Simulation summary

Pt1 Ru1 W2 in Cmmm, No. 65 was studied in r²SCAN, where its lattice constant a equals 5.513 Å, its lattice constant b equals 7.858 Å, its lattice constant c equals 2.762 Å, its density equals 18.42 g/cm³ and its mean distance to the nearest neighbour equals 2.757 Å.

Within r2SCAN+U, KVPO4·H2O in Pmn2_1, No. 31 is found to have an energy above hull of 20 meV/atom and a density of 3.01 g/cm³.

Within r²SCAN, Ba1 O2 Zn1 in P3_121, No. 152 is found to have a largest coupling of a longitudinal thickness vibration of 3.2 %, a largest longitudinal piezoelectric strain coefficient of 11.4 pC/N, a largest longitudinal piezoelectric stress coefficient of 0.73 C/m², a largest transverse coefficient e31,f of a clamped film of 1.15 C/m², a largest longitudinal piezoelectric voltage coefficient of 85.2 mV m/N and a largest harvesting figure e31,f²/ε of 10.9 GPa.

Within r²SCAN, Ga1 Mg1 Sm1 in P-62m, No. 189 is found to have a states at the Fermi level per eV per atom of its element (Sm 5d) of 0.20, a states at the Fermi level per eV per atom of its element (Ga 4s) of 0.002 and a states at the Fermi level per eV per atom of its element (Ga 4p) of 0.077.